{"formula": "CoPd3", "sg": "R-3m, No. 166", "case": "under an applied pressure of 10 GPa", "xc": "DFT-LDA", "remark": "doubtful: differences from other cells or methods may come from unequal k-meshes, smearings or other settings", "E_MCA (positive: easy axis, negative: easy plane) [meV/atom]": 0.153, "uniaxial magnetocrystalline anisotropy constant Ku (positive for easy axis) [MJ/m³]": 1.913, "measured": "Co0.25Pd0.75 (alloy, Fm-3m): magnetic anisotropy constant 0.07 MJ/m³ (perpendicular film anisotropy Ku = MsHk/2, 50 nm sputtered film on MgO seed, nominal composition, approximate)"}
{"formula": "Fe4PtPdNi2", "sg": "Cmmm", "case": "at 2.5 GPa", "xc": "GGA-PBEsol", "remark": "doubtful", "E_MCA (positive: easy axis, negative: easy plane) [meV/atom]": -0.078, "uniaxial magnetocrystalline anisotropy constant Ku (positive for easy axis) [MJ/m³]": -1.050}